First-principles data

r2SCAN meta-GGA gives Li2N2Zr (P-3m1, No. 164) a magnetic moment of 0.00 μB/formula unit.